{"formula": "C15 ZrIr2", "xc": "PET-OMat-S (machine-learned potential)", "cell volume V (Z = 8) [Å³]": 409.1, "volume per atom [Å³]": 17.05}
{"formula": "orthorhombic In2Ga3AsP4", "sg": "Imm2, orthorhombic", "xc": "PET-OMat-S (machine-learned potential)", "volume of the conventional unit cell (20 atoms) [Å³]": 471.5}
{"formula": "α-SnS", "sg": "Pnma", "xc": "vdW-DF3-opt2", "unit cell volume [Å³]": 195.3, "number of atoms in the cell": 8}
{"formula": "Cr12Co3Ru", "sg": "Fm-3", "xc": "GGA-PBEsol", "conventional cell volume (64 atoms) [Å³]": 718.2}
{"formula": "cubic CaO2", "sg": "Pa-3, cubic", "xc": "HSE", "cell volume V (Z = 4) [Å³]": 160.1}
{"formula": "cubic WGe2Ru", "sg": "Fm-3m, cubic", "xc": "r²SCAN", "cell volume [Å³]": 231.0, "number of atoms in the cell": 16}
{"formula": "tetragonal La2MnCdAs2O2", "sg": "P-4m2, tetragonal", "xc": "r²SCAN", "unit cell volume (8 atoms) [Å³]": 160.9}
{"formula": "trigonal Sc2Zr3N4", "sg": "P-3m1, trigonal", "xc": "r2SCAN+D3(BJ)-ATM", "volume of the unit cell (9 atoms) [Å³]": 117.3, "volume per atom [Å³]": 13.03}
{"formula": "tetragonal AgScTe2", "sg": "P-4m2, tetragonal", "xc": "GGA-PBEsol", "unit cell volume [Å³]": 130.6, "number of formula units Z": 1}
{"formula": "tetragonal CeCoGe3", "sg": "I4mm, tetragonal", "xc": "r2SCAN+SOC", "unit cell volume (10 atoms) [Å³]": 178.4, "volume per atom [Å³]": 17.84}
{"formula": "hexagonal WMo3Ru4", "sg": "P-6m2, hexagonal", "xc": "r²SCAN", "unit cell volume [Å³]": 116.6, "number of atoms in the cell": 8, "volume per atom [Å³]": 14.58}
{"formula": "B20 PtAl", "sg": "P213, cubic", "xc": "r²SCAN", "unit-cell volume (8 atoms) [Å³]": 116.2, "volume per atom [Å³]": 14.52}
{"formula": "CrMoO4", "sg": "Cmmm", "xc": "r²SCAN", "unit cell volume (24 atoms) [Å³]": 249.1, "volume per atom [Å³]": 10.38}
{"formula": "orthorhombic Cu2HgSiSe2Te2", "sg": "Aem2, orthorhombic", "xc": "MACE-MPA-0+D3(BJ) (machine-learned potential)", "unit-cell volume (Z = 4) [Å³]": 802.2, "volume per atom [Å³]": 25.07}
{"formula": "tetragonal LiMn2Sb2", "sg": "P-4m2, tetragonal", "xc": "r²SCAN", "unit cell volume (Z = 1) [Å³]": 128.8, "volume per atom [Å³]": 25.75}
{"formula": "orthorhombic Al3PAs2", "sg": "Imm2, orthorhombic", "xc": "GGA-PBEsol", "unit cell volume [Å³]": 264.7, "number of formula units Z": 2}
{"formula": "In12P6As3Bi2Sb", "sg": "P1", "xc": "GGA-PBEsol", "cell volume V [Å³]": 688.9, "number of atoms in the cell": 24}
{"formula": "orthorhombic ScGeTe4", "sg": "Cmc21, orthorhombic", "xc": "rev-vdW-DF2", "volume of the conventional unit cell [Å³]": 701.1, "number of atoms in the cell": 24, "volume per atom [Å³]": 29.21}
{"formula": "orthorhombic PdAu5Cu8", "sg": "Cmmm, orthorhombic", "xc": "r²SCAN", "conventional cell volume (28 atoms) [Å³]": 390.2, "volume per atom [Å³]": 13.94}
{"formula": "trigonal W5VN6", "sg": "P3m1, trigonal", "xc": "HISS+SOC", "unit-cell volume (12 atoms) [Å³]": 134.9}
{"formula": "tetragonal Ca2HfS2Se2", "sg": "I4/mmm, tetragonal", "xc": "r²SCAN", "volume of the unit cell [Å³]": 356.6, "number of formula units Z": 2, "volume per atom [Å³]": 25.47}
{"formula": "CuAu2In2", "sg": "P-3m1", "xc": "r²SCAN", "volume of the conventional unit cell (5 atoms) [Å³]": 98.74}
{"formula": "tetragonal Th2Rh", "sg": "I4/mcm, tetragonal", "xc": "r²SCAN", "unit cell volume (Z = 4) [Å³]": 308.4}
{"formula": "monoclinic CoGe2NiSi4", "sg": "Pm, monoclinic", "xc": "GGA-PBE", "unit cell volume [Å³]": 124.4, "number of formula units Z": 1, "volume per atom [Å³]": 15.55}
{"formula": "cubic HfPdCuIn", "sg": "F-43m, cubic", "xc": "vdW-DF3-opt2", "unit cell volume [Å³]": 267.5, "number of formula units Z": 4}
{"formula": "TiCr2Ir3", "sg": "P4/mmm", "xc": "r²SCAN", "conventional cell volume (72 atoms) [Å³]": 985.7}
{"formula": "cubic BaSrTiRuO6", "sg": "F-43m, cubic", "xc": "HSE", "cell volume (40 atoms) [Å³]": 489.3}
{"formula": "orthorhombic Cs3PO2S2", "sg": "Imm2, orthorhombic", "xc": "PET-OMat-S (machine-learned potential)", "cell volume (Z = 2) [Å³]": 502.1}
{"formula": "orthorhombic NaPdSe", "sg": "Pbam, orthorhombic", "xc": "r²SCAN", "unit cell volume (Z = 4) [Å³]": 255.5}
{"formula": "monoclinic CaSe2", "sg": "C2/c, monoclinic", "xc": "Hartree-Fock", "unit cell volume [Å³]": 357.8, "number of atoms in the cell": 12}
{"formula": "cubic Zr6PdGa", "sg": "Pm-3, cubic", "xc": "GGA-PBEsol", "volume of the unit cell (Z = 1) [Å³]": 157.9}
{"formula": "rhombohedral In3GaNAs3", "sg": "R3m, rhombohedral", "xc": "GGA-PBEsol", "volume of the conventional unit cell (hexagonal axes, Z = 3) [Å³]": 573.5}